Calculated properties

C26H36Cd2N2S6 (P-1) by r2SCAN+rVV10 → field gradient Vzz (N) -0.182 ×10²¹ V/m², field gradient's asymmetry (N) 0.98, quadrupole coupling size (N) 0.090 MHz, highest NQR line (N) 0.090 MHz, field gradient Vzz (Cd) 9.62 ×10²¹ V/m², field gradient's asymmetry (Cd) 0.37
Sr-åkermanite (distrontium magnesium disilicate) (#113) by PBE0 → energy of formation -3.12 eV/atom; vs observed: formation enthalpy = -921.74 kcal/mol (298 K)
O1-nickel(IV) oxide, +3.38% [112̄0]/[11̄00] shear strain by r2SCAN+rVV10 → energy relative to the unstrained cell 5.116 meV/atom, shear stress 5.064 GPa
YIr₃Al₂ (#191) by r2SCAN → interband ε2 (0.5 eV) 71, interband ε2 (0.75 eV) 41, interband ε2 (1 eV) 35, interband ε2 (1.25 eV) 32, interband ε2 (1.5 eV) 23, interband ε2 (2 eV) 15
SrTe₃O₈ (#84) by r2SCAN → field gradient Vzz (Sr) 0.90 ×10²¹ V/m², field gradient's asymmetry (Sr) 0.00, quadrupole coupling size (Sr) 6.62 MHz, highest NQR line (Sr) 1.10 MHz
Ba₇Ca₂Mn₃V₂O₂₀ (#166) by r2SCAN+U → field gradient Vzz (Ca) -0.76 ×10²¹ V/m², field gradient's asymmetry (Ca) 0.01, quadrupole coupling size (Ca) 0.749 MHz, highest NQR line (Ca) 0.160 MHz, field gradient Vzz (V) -1.66 ×10²¹ V/m², field gradient's asymmetry (V) 0.00
YPtSb (yttrium platinum antimonide) (#216), hole-type charge carriers by r2SCAN with spin–orbit coupling (remark: The undoped crystal's own electrons and holes change the coefficient by 10 μV/K or more up to 10¹⁸ per cm³ at 600 K and up to 10¹⁹ at 900 K, and the second set's often at heavier doping and lower temperature too. Those values hang on the gap, and on giving electrons and holes the same relaxation time. HSE06 gives these bands a gap of 0.58 eV) → Seebeck coefficient at 600 K (doping 1e+18 per cm³) 232 μV/K, Seebeck coefficient at 600 K (doping 1e+19 per cm³) 257 μV/K, Seebeck coefficient at 600 K (doping 1e+20 per cm³) 108 μV/K
Zr2O (P-3m1) by r2SCAN → shear modulus 96 GPa, Young's modulus 242 GPa
rhombohedral dysprosium oxide fluoride, mobile electrons by HSE06 → highest power factor over relaxation time (300 K) 19 ×10¹⁰ W/(m K² s), highest power factor over relaxation time (600 K) 35 ×10¹⁰ W/(m K² s), highest power factor over relaxation time (900 K) 49 ×10¹⁰ W/(m K² s)
Sr2(SeO4)F2 (C2/c), at 300 K by r2SCAN → lattice thermal conductivity 2.1 W/(m K), isotopically pure lattice thermal conductivity 2.1 W/(m K), lattice thermal conductivity in 100 nm grains 1.8 W/(m K), lattice thermal diffusivity 0.90 mm²/s, isochoric heat capacity 2.29 MJ/(m³ K), heat capacity weighted anharmonic linewidth percent of frequency 2.9
Zr3InN (C2/m) by r2SCAN → shear modulus 66.4 GPa, Young's modulus 170 GPa, Poisson ratio 0.28, density 7.16 g/cm³, hydrostatic bulk modulus 126 GPa, universal anisotropy index 0.55
Cu₂FeInTe₄ (#82) by HSE06 → computed band gap 0.62 eV
Hf₂BN (#63) by r2SCAN → volume 12.3 Å³/atom
Na₇Ge₃Se₇ (#2), (010) face by r2SCAN+rVV10 → surface energy 0.40 J/m2
Mg2RuAg (P4/mmm) by HSE12s → elastic Debye temperature 381.5 K
Ba7Se5S (Cmcm) by r2SCAN+rVV10 → electrons outside the atoms per formula unit 0.16
junction between SrTiO₃ and YScO₃, pseudomorphic on YScO₃(001) by a dielectric-dependent hybrid with spin–orbit coupling → hole barrier from the first layer into the second 0.301 eV, computed first layer's gap 3.429 eV, computed second layer's gap 6.718 eV
Ni2ZnGa (P4/mmm) by r2SCAN → nearest neighbours (Ni–Ga) 2.48 Å, nearest neighbours (Ni–Zn) 2.48 Å
TiRu₃O₈ (#71), dilute limit of Bi doping by r2SCAN (remark: it replaces Ru; with a chemical potential of -1.38 eV for the replaced atom) → heat of solution from its element -0.36 eV
BiVO₄(010) [Pbcn] with a BaTiF₆(101̄0) [R3̄m] overlayer by r2SCAN+rVV10 with HSE06 band edges → valence offset (film less substrate) -2.65 eV
brannerite-type MgV2O6 (C2/m), interstitial H by r2SCAN with HSE06 band edges → unpaired electrons (charge +1) 0.00, unpaired electrons (charge 0) 1
Ca2AgN (Cmcm), (001) surface, 14.6 Å film by HSE06 (remark: doubtful: it includes the strain energy of another functional's geometry) → surface energy 0.56 J/m2
La2FeSn (R3m) by r2SCAN (remark: not the ground state) → lowest optical phonon at the zone centre (negative if imaginary) 80.75 cm⁻¹
ordered Sr₀.₅Ca₀.₅O₂ (#123) by HSE06 → computed least direct gap 4.77 eV